crystal & space group & theory & remark & total magnetic moment [μB per formula unit] \\
\hline
orthorhombic strontium nickel iridium antimonide (SrNi$_{3}$Ir$_{2}$Sb$_{3}$) & Cmcm & r2SCAN & - & 0.00 \\
Sr2CoB2O6 & C2/m & OFR2 & other calculations of this phase find no net moment & 3.00 \\
ZnTaO3 & P-31m & r2SCAN & - & 0.00 \\
tetragonal LiBaTeF & P4/nmm & r2SCAN & - & 0.00 \\
rhombohedral VZr$_{2}$S$_{3}$Se$_{3}$ & R3 & LDA (VWN) & another spin order may be lower & 1.05 \\
Heusler Ba$_{2}$HgSn & - & PBE & - & 0.00 \\
tetragonal scandium manganese cobalt carbide (ScMnCo$_{2}$C) & P4/mmm & r2SCAN & - & 0.00 \\
CaMgCoSnS4 & #119 & r2SCAN & - & 0.00 \\